Simulation summary

Q: What does GGA-PBEsol give for BaLaFeTaO₆ [No. 82]?
A: The volume is 12.9 Å^3/atom.

Task: estimate the r2SCAN+rVV10 result for La₃As₂S [No. 71].
Answer: elastic modulus c11 135 GPa, elastic modulus c12 24.4 GPa, elastic modulus c13 71.2 GPa, elastic modulus c22 183 GPa, elastic modulus c23 24.0 GPa and elastic modulus c33 132 GPa

Q: What does r²SCAN give for Pd4PtAu7 [P-3m1]?
A: The electronic density of states at the Fermi level N(EF) is 0.49 per eV per atom.

Q: What does r²SCAN give for a (310)-oriented surface of Cu₈Mg₄Ge₄Te₁₅S [No. 8] (remark: may be polar)?
A: The surface formation energy is 0.42 J/m2.

Task: estimate the r²SCAN result for Sr2ScAlO5 [Ima2].
Answer: average on-site IFC (Sr) 115 N/m, average on-site IFC (Sc) 283 N/m, average on-site IFC (Al) 446 N/m and average on-site IFC (O) 194 N/m

Task: estimate the r²SCAN result for Ba₅In₂Al₂IrO₁₃Cl [No. 194].
Answer: magnitude of the Ir spin magnetic moment with spin-orbit coupling 0.79 μ_B

Task: estimate the r²SCAN result for Ca₂LaAu₃ [No. 65].
Answer: unscreened plasma energy of the conduction electrons 4.96 eV, lowest of the three principal unscreened plasma energies 4.16 eV, lowest-energy plasmon 2.72 eV, width of the transparency window above the plasmon 0.00 eV, localised surface plasmon Q factor (−ε1/ε2) for 633 nm light 1.0 and solar energy absorption of an opaque layer 33 %

Task: estimate the GGA-PBEsol result for MoPtSi [Pnma].
Answer: volume 14.3 Å^3/atom

Q: What does r2SCAN+rVV10 and r2SCAN give for AgAlTeSe [No. 9] (remark: signs depend on the cell's orientation)?
A: The piezoelectric constant d11 is -1.7 pC/N, the piezoelectric constant d12 is 1.0 pC/N, the piezoelectric constant d13 is 1.5 pC/N, the piezoelectric constant d15 is -9.7 pC/N, the piezoelectric constant d24 is 9.2 pC/N and the piezoelectric constant d26 is 2.4 pC/N.

Q: What does DD-RSH-CAM give for a titanium-on-thulium antisite defect (Ti_Tm) in pyrochlore Tm₂Ti₂O₇ (remark: 4f levels left out)?
A: The ε(+/0) − Ev is 3.52 eV.

Task: estimate the r2SCAN+rVV10 result for Ga₄BiSb₂Te [No. 121].
Answer: magnitude of CQ(Bi) 33.2 MHz, highest-frequency Bi NQR line 5.53 MHz, Vzz(Sb) 1.48 ×10²¹ V/m², EFG asymmetry parameter η at the Sb site 0.00, magnitude of CQ(Sb) 19.4 MHz and highest-frequency Sb NQR line 5.83 MHz

Task: estimate the r²SCAN result for MgPtSc₂O₆ [No. 148].
Answer: average Bader volume of Mg 4.6 Å³, average Bader volume of Pt 12.6 Å³, average Bader volume of Sc 9.0 Å³ and average Bader volume of O 13.1 Å³

Q: What does r2SCAN+rVV10 give for the LaScO₃(100)–Cr(110) interface (remark: this method failed a lab check: a work of adhesion's change between two substrates)?
A: The W_sep is 2.12 J/m2, the work of adhesion (lesser of the work of separation and twice the metal surface energy) is 2.12 J/m2 and the Young's contact angle is 109 °.

Task: estimate the r2SCAN with spin–orbit coupling result for p-type conduction in monetite (CaHPO₄) [No. 1] (remark: The holes are so heavy that they may hop rather than move in bands, which the calculation assumes).
Answer: 900 K Seebeck coefficient when doped to 1e+18 carriers per cubic centimeter 820 μV K⁻¹, 900 K Seebeck coefficient when doped to 1e+19 carriers per cubic centimeter 622 μV K⁻¹, 900 K Seebeck coefficient when doped to 1e+20 carriers per cubic centimeter 423 μV K⁻¹ and 900 K Seebeck coefficient when doped to 1e+21 carriers per cubic centimeter 225 μV K⁻¹

Q: What does r2SCAN+rVV10 give for I4/mcm Ta5Si3(101) on I4/mmm TiGa3(101), fit 3?
A: The W_sep is 4.18 J/m2, the shortest interfacial contact distance is 2.56 Å and the work function of Ta₅Si₃ minus that of TiGa₃ is -0.570 eV.

Q: What does r²SCAN give for MnRu₃ [No. 194]?
A: The reflectivity for light of wavelength 450 nm is 71 %, the reflectivity for light of wavelength 550 nm is 68 %, the reflectivity for light of wavelength 633 nm is 65 % and the reflectivity for light of wavelength 650 nm is 64 %.

Q: What does r²SCAN give for Ba6AgZn5 [Cmmm]?
A: The unscreened plasma energy of the conduction electrons is 3.76 eV, the lowest of the three principal unscreened plasma energies is 3.66 eV, the lowest-energy plasmon is 3.53 eV, the width of the transparency window above the plasmon is 0.00 eV, the localised surface plasmon Q factor (−ε1/ε2) for 633 nm light is 0.12 and the solar energy absorption of an opaque layer is 38 %.

Task: estimate the r2SCAN+rVV10 result for C₆H₁₄CuN₂O₆ [No. 4].
Answer: 2p orbital population per C atom (occupied states) 2.4, centroid of the occupied C 2p PDOS (E_VBM = 0) -5.86 eV, 2p orbital population per O atom (occupied states) 4.8 and centroid of the occupied O 2p PDOS (E_VBM = 0) -4.61 eV

Q: What does r²SCAN give for CuAu6Sb [P4/mmm]?
A: The ε2^inter(0.5 eV) is 108, the ε2^inter(0.75 eV) is 85, the ε2^inter(1 eV) is 52, the ε2^inter(1.25 eV) is 35, the ε2^inter(1.5 eV) is 20 and the ε2^inter(2 eV) is 13.

Task: estimate the r2SCAN+D4 result for Si₆As₈Se₃ [No. 157].
Answer: volume 24.6 Å^3/atom

Q: What does r²SCAN give for CaMgO₂ [No. 36]?
A: The density is 3.13 g/cm³, the E_hull (compound itself excluded from the hull) is 73 meV atom⁻¹ and the cohesive energy Ec is 5.39 eV/atom.

Task: estimate the r²SCAN result for Ca₂FeIr₄Si₃ [No. 115].
Answer: volume 16.8 Å^3/atom

Task: estimate the r²SCAN result for CsRbCd₂SbAs [No. 1].
Answer: volume 33.5 Å^3/atom

Q: What does r2SCAN+rVV10 give for Cs3TlTe4 [Immm]?
A: The me* along b is 0.13 m_e and the effective mass of electrons along the crystallographic a axis is 2.0 m_e.